Calculated properties

Calculations on amorphous Fe73B16Cr6Si5 with r2SCAN (remark: a learned potential made the glass; this method failed its lab check) yield a lattice thermal conductivity at 300 K of 0.89 W/(m·K).

With r2SCAN, we obtain for amorphous Co$_{0.61}$Ni$_{0.29}$Ta$_{0.1}$ (remark: a learned potential made the glass; some cells are partly ordered; this method failed its lab check) a lattice thermal conductivity at 300 K of 0.83 W/(m·K).